When beryllium diiodide (No. 122) is calculated with r2SCAN+rVV10, the unit cell volume is 384.5 Å³ and the number of formula units Z is 4. When potassium metaniobate (No. 221) is calculated with HSE06, the unit cell volume (5 atoms) is 63.05 Å³.